First-principles data

[HSEsol] Mn₂ZrWO₈ (space group Cmmm), (010) surface plane, 3.5 Å film (remark: not the ground state): E_vac − E_VBM = 8.2 eV
[PBEsol] HgZn₄S₃Te₂ (space group Cm), (010) surface plane, 4.1 Å film: E_vac − E_VBM = 5.6 eV
[r2SCAN] AlSnO3 (space group P-31m), (10-11) surface, 10.8 Å film: E_vac − E_VBM = 6.9 eV
[r2SCAN] Sr₆Sc₂Al₄O₁₅ (space group C2), (100) surface plane, top layer O, then O and SrScO, from the bulk band edges: E_vac − E_VBM = 6.3 eV
[HISS] SrSnS₂ (space group Pmn2₁), (100) surface plane, 8.3 Å film: E_vac − E_VBM = 5.0 eV
[PBEsol] MgSnN2 (space group Pna21), (100) surface, 5.9 Å film: E_vac − E_VBM = 4.9 eV
[r2SCAN+U] ZnCoF₆ (space group R-3), (01-12) surface plane, top layer F, then 2 F, from the bulk band edges: E_vac − E_VBM = 10.1 eV
[LDA] Sb₂SeTe₂, freestanding sheet: E_vac − E_VBM = 5.4 eV
[r2SCAN] CaZrGeO₅ (space group P-1), (100) surface plane, top layer GeO, then O, from the bulk band edges: E_vac − E_VBM = 8.9 eV
[r2SCAN] tetragonal spinel LiZnNbO4 (space group P4322), (110) surface, ending in half a plane of Zn over Li2O2, from the bulk band edges: E_vac − E_VBM = 6.8 eV
[r2SCAN] PtP2O7 (space group P21/c), (010) surface, ending in half a plane of Pt over O, from the bulk band edges: E_vac − E_VBM = 8.0 eV
[HSE06] Ag₂Al₂Se₃S (space group C2), (110) surface plane, top layer S, then Al, from the bulk band edges: E_vac − E_VBM = 6.6 eV
[r2SCAN] Ba₃InCl₃F₆ (space group P6₃/m), (10-10) surface plane, top layer Cl, then Ba and 2 F, from the bulk band edges: E_vac − E_VBM = 6.9 eV
[r2SCAN] SnP4O12 (space group Pbcn), (001) surface: E_vac − E_VBM = 9.3 eV
[r2SCAN] Mg₂HgZnS₄ (space group I-42m), (110) surface plane, top layer S, then 2 Mg, from the bulk band edges: E_vac − E_VBM = 6.2 eV
[MS1] CsO (space group Cmce), (110) surface, 15.9 Å film: E_vac − E_VBM = 1.8 eV